Computed values

monoclinic Ir2Al9 in #14, (111)-oriented surface, terminated by Al over Al and 2 Al
functional: DFT-r2SCAN
outer atoms move out from slab middle (Al): -0.07 Å

NiAs-type MgTe in P63/mmc, (11-24) surface, ending in MgTe over MgTe
functional: r2SCAN+rVV10
outer atoms move out from slab middle (Mg): -0.31 Å
outer atoms move out from slab middle (Te): 0.13 Å

Ir2MnGa in Fm-3m, (100) surface, ending in half a plane of MnGa over 2 Ir
functional: DFT-r2SCAN
outer atoms move out from slab middle (Ga): -0.22 Å
outer atoms move out from slab middle (Mn): -0.03 Å

tetragonal Cu4TiTe4 in #121, (001)-oriented surface, terminated by Cu over 2 Te
functional: DFT-r2SCAN
outer atoms move out from slab middle (Cu): -0.28 Å

monoclinic CaMnF5 in #15, (10-2)-oriented surface, terminated by F over CaMnF3
functional: r2SCAN+U
outer atoms move out from slab middle (F): -0.05 Å

Ca5Ga3 in I4/mcm, (101) surface, ending in half a plane of Ca over Ca and Ga
functional: DFT-r2SCAN
outer atoms move out from slab middle (Ca): -0.18 Å

B1 manganous oxide, (100)-oriented surface, terminated by MnO over MnO
functional: r2SCAN+U
outer atoms move out from slab middle (O): -0.02 Å
outer atoms move out from slab middle (Mn): -0.04 Å

orthorhombic Sr4Cu3Mn2O4S4 in #72, (010)-oriented surface, terminated by a half layer of Cu2O2 over Sr2MnS2, CuO2, Sr2MnS2, Cu2O2 and Sr2MnS2
functional: DFT-r2SCAN
outer atoms move out from slab middle (Cu): -2.71 Å
outer atoms move out from slab middle (O): -0.34 Å

hexagonal barium silicide in #191, (10-10)-oriented surface, terminated by a half layer of Ba over Si
functional: DFT-r2SCAN
outer atoms move out from slab middle (Ba): -0.04 Å

monoclinic AgBS2 in #15, (010)-oriented surface, terminated by 2 S over Ag
functional: r2SCAN+rVV10
outer atoms move out from slab middle (S): 0.05 Å